First-principles data

At the RPBE level, a (-111)-oriented surface of cobalt nickel germanide (CoNi7Ge8) (space group P-1) shows an adsorption energy of whole N2 in RPBE of -0.28 eV.
At the r2SCAN meta-GGA level, the Mn-Co-Ga compound MnCoGa2 (space group P4/mmm) shows a states at the Fermi level of 0.29 per eV per atom.